First-principles data

* thortveitite-type In₂Si₂O₇: r2SCAN+rVV10 modulus of rigidity (G) 69 GPa, Young modulus 183 GPa
* Ga4N3P (I-42m): GGA-PBEsol formation energy -0.41 eV atom⁻¹